r2SCAN with spin-orbit coupling run on RbThTeF₃ (P3m1) finished: r2SCAN spin splitting at the valence band maximum = 0.000 meV, r2SCAN-calculated Rashba SOC parameter α of the VB edge = 0.00 eV Å, conduction-band-edge spin splitting calculated with r²SCAN = 184 meV, ΔE_valley (VBM, r2SCAN) = 0.000 meV
r2SCAN with spin-orbit coupling run on ordered SnSe₀.₅S₀.₅ (Pmn2₁) finished: r2SCAN spin splitting at the valence band maximum = 1 meV, conduction-band-edge spin splitting calculated with r²SCAN = 0.000 meV, Rashba coupling strength αR at the bottom of the conduction band in r2SCAN = 0.08 eV Å, uniaxial spin fraction at the CB edge (r2SCAN) = 97 %, r2SCAN overall share of conduction-band-edge spins along a single axis = 97 %
r2SCAN with spin-orbit coupling run on PbSi₂O₆ (P-31m) finished: r2SCAN spin splitting at the valence band maximum = 0.000 meV, r2SCAN-calculated Rashba SOC parameter α of the VB edge = 0.00 eV Å, conduction-band-edge spin splitting calculated with r²SCAN = 0.000 meV, Rashba coupling strength αR at the bottom of the conduction band in r2SCAN = 0.00 eV Å, ΔE_valley (VBM, r2SCAN) = 0.000 meV
r2SCAN with spin-orbit coupling run on rhombohedral BiAlO₃ (R3c) finished: r2SCAN spin splitting at the valence band maximum = 24 meV, conduction-band-edge spin splitting calculated with r²SCAN = 36 meV, Rashba coupling strength αR at the bottom of the conduction band in r2SCAN = 0.49 eV Å, uniaxial spin fraction at the CB edge (r2SCAN) = 57 %, r2SCAN overall share of conduction-band-edge spins along a single axis = 48 %
r2SCAN with spin-orbit coupling run on BaAu₂O₂ (I4₁/amd) finished: r2SCAN spin splitting at the valence band maximum = 0.000 meV, r2SCAN-calculated Rashba SOC parameter α of the VB edge = 0.00 eV Å, conduction-band-edge spin splitting calculated with r²SCAN = 0.000 meV, Rashba coupling strength αR at the bottom of the conduction band in r2SCAN = 0.00 eV Å, ΔE_valley (VBM, r2SCAN) = 0.000 meV
r2SCAN with spin-orbit coupling run on NaAgHgO₂ (Cc) finished: r2SCAN spin splitting at the valence band maximum = 10 meV, conduction-band-edge spin splitting calculated with r²SCAN = 6 meV, Rashba coupling strength αR at the bottom of the conduction band in r2SCAN = 0.06 eV Å, uniaxial spin fraction at the CB edge (r2SCAN) = 51 %, ΔE_valley (VBM, r2SCAN) = 10 meV